Ir₀.₂₅Ni₀.₇₅Ge (space group Pnma, no. 62), statistically disordered mixed crystal | r2SCAN | energy of mixing -14.5 meV/atom | solid-solution interaction parameter W -0.155 eV per shared site | volumetric mass density 9.82 g cm⁻³ | unit-cell volume increase over the Vegard value 0.5 %
Cr₂.₂₅Nb₀.₇₅B₄ (space group Immm, no. 71), statistically disordered mixed crystal | r2SCAN | energy of mixing 58.2 meV/atom | solid-solution interaction parameter W 0.724 eV per shared site | volumetric mass density 6.18 g cm⁻³ | unit-cell volume increase over the Vegard value 1.1 %